According to r2SCAN+rVV10 with HSE06 band edges, a Co(Cu) center in Cu2CdGeTeSe3 (Cm, #8) (remark: further charges may be stable) has a no. of unpaired e⁻ (charge +1) of 3 and a no. of unpaired e⁻ (charge 0) of 2.